First-principles data

Formula	Symmetry	System	Functional	Remark	Result
I-42d cadmium germanium arsenide (101)/I-42d copper indium diselenide (101) interface, fit 2	-	-	HSE06 hybrid DFT	this method missed its lab check	valence offset (film less substrate) 0.64 eV; conduction offset (film less substrate) 0.36 eV
CsSbH<sub>2</sub>Cl<sub>8</sub>	P-1, #2	V<sub>Cl</sub> defect, site 2i at 0.45 0.22 0.11	HSE06 hybrid DFT	-	transition level above valence band (+1/0) 2.24 eV; transition level below conduction band (+1/0) 1.15 eV; transition level above valence band (0/-1) 2.54 eV; transition level below conduction band (0/-1) 0.85 eV
barium calcium silicide Ba<sub>2</sub>Ca<sub>3</sub>Si<sub>7</sub>	P-62m, #189	-	r2SCAN meta-GGA	-	quadrupole coupling size (Ca) 0.357 MHz; highest NQR line (Ca) 0.072 MHz
SrB2S4	R-3	+2% biaxial strain in the (0001) plane	r2SCAN meta-GGA	-	hole mass (harmonic mean over directions) 1.776 m_e; energy relative to the unstrained cell 5.428 meV/atom; mean in-plane stress, positive in tension 1.882 GPa
SnHgCu<sub>2</sub>Se<sub>2</sub>S<sub>2</sub>	Fmm2, #42	+0.8% biaxial strain in the (001) plane	DFT (PBEsol)	doubtful: the gap is so narrow that the bands may be crossed or inverted	calculated band gap 0.02 eV
calcium pyrovanadate	P-1, #2	free holes	HSE06 + spin-orbit coupling	The holes are so heavy that they may hop rather than move in bands, which the calculation assumes	highest power factor over relaxation time (300 K) 5.2 ×10¹⁰ W/(m K² s); highest power factor over relaxation time (600 K) 6.7 ×10¹⁰ W/(m K² s); highest power factor over relaxation time (900 K) 7.6 ×10¹⁰ W/(m K² s)
YAg<sub>2</sub>Zn<sub>2</sub> intermetallic	I4/mmm, #139	+2.4% biaxial strain in the (110) plane, other dimensions held	r2SCAN meta-GGA	without LO-TO splitting	highest zone-center phonon frequency 205 cm-1
barium manganese selenide Ba<sub>2</sub>MnSe<sub>3</sub>	Pnma, #62	at 300 K	r²SCAN+rVV10	-	lattice thermal conductivity 1.9 W/(m K); isotopically pure lattice thermal conductivity 1.9 W/(m K); lattice thermal conductivity in 100 nm grains 1.4 W/(m K); lattice thermal diffusivity 1.4 mm²/s; isochoric heat capacity 1.34 MJ/(m³ K); heat capacity weighted anharmonic linewidth percent of frequency 1.3